{"compound": "triclinic Au1 Br10 Y6", "space_group": "P-1", "method": "r2SCAN+rVV10", "Y 4d projected DOS at the Fermi level (states/eV per Y atom)": 0.76, "Au 5d projected DOS at the Fermi level (states/eV per Au atom)": 0.31, "Br 4p projected DOS at the Fermi level (states/eV per Br atom)": 0.030}